Calculated properties

r²SCAN with HSE06 band edges predicts that a vacant Hf site in Ba2HfTiO6 in P4mm (remark: further charges may be stable) has a (+2/+1) thermodynamic transition level above the valence band edge of 0.39 eV, a (+2/+1) thermodynamic transition level below the conduction band edge of 3.67 eV, a (+1/0) thermodynamic transition level above the valence band edge of 0.99 eV, a (+1/0) thermodynamic transition level below the conduction band edge of 3.07 eV, a (0/-4) thermodynamic transition level above the valence band edge of 1.12 eV and a (0/-4) thermodynamic transition level below the conduction band edge of 2.93 eV. PBE0 gives Hf on In's site next to Mo on In's site in bixbyite In2O3 in Ia-3 a (+3/+2) thermodynamic transition level above the valence band edge of 2.35 eV. DFT-HSE06 gives Al on Ca's site in Ca4Al2Si2O11 in C2 (site 4c at 0.24 0.51 0.22) a (+1/0) thermodynamic transition level above the valence band edge of 5.17 eV, a (+1/0) thermodynamic transition level below the conduction band edge of 1.40 eV, a (0/-1) thermodynamic transition level above the valence band edge of 5.21 eV and a (0/-1) thermodynamic transition level below the conduction band edge of 1.36 eV. r²SCAN with HSE06 band edges gives a vacant N site in barium nitride hydride in R-3m (remark: further charges may be stable) a (+3/+2) thermodynamic transition level above the valence band edge of 0.43 eV, a (+3/+2) thermodynamic transition level below the conduction band edge of 1.56 eV, a (+2/+1) thermodynamic transition level above the valence band edge of 1.45 eV and a (+2/+1) thermodynamic transition level below the conduction band edge of 0.53 eV. DFT-HSE06 gives an As atom occupying a Se lattice site in monoclinic indium monoselenide a (+1/-1) thermodynamic transition level above the valence band edge of 0.37 eV and a (+1/-1) thermodynamic transition level below the conduction band edge of 1.21 eV. DFT-HSE06 gives Sn on Ga's site in Ga2SiS in I-42d (remark: further charges may be stable) a (+1/-1) thermodynamic transition level above the valence band edge of 1.60 eV and a (+1/-1) thermodynamic transition level below the conduction band edge of 0.51 eV. r²SCAN with HSE06 band edges gives a Zn-on-Cu antisite in stannite-type CZTSe a (+1/0) thermodynamic transition level above the valence band edge of 0.60 eV and a (+1/0) thermodynamic transition level below the conduction band edge of 0.01 eV. DFT-HSE06 predicts that H at an interstitial site in lead titanate in C2/c has a (+1/-1) thermodynamic transition level above the valence band edge of 3.13 eV and a (+1/-1) thermodynamic transition level below the conduction band edge of 0.72 eV.